Q: What does r2SCAN+U give for monoclinic K4Fe12O19(OH)2 [C2/m, monoclinic]?
A: The volume of the unit cell is 976.6 Å³, the number of formula units Z is 2 and the volume per atom is 12.52 Å³.